crystal	space group	theory	highest phonon frequency [cm-1]	mean phonon frequency [cm-1]	Debye temperature of the mean phonon frequency [K]	widest phonon gap [cm-1]	zero point energy [meV/atom]	isochoric specific heat at 298 K [J/(g K)]
Sr2CoTeO6	P21/c	r2SCAN+U	745	319	612	81	59.3	0.435
TlAcI	R-3m, rhombohedral	r2SCAN+rVV10	128	76	146	0	14.1	0.132